First-principles data

Task: estimate the derived from HSE06 and from an estimate of the branch point (r2SCAN+rVV10) result for Ca4As2O (space group I-42d, no. 122).
Answer: shifted CNL position E_CNL − E_V 0.979 eV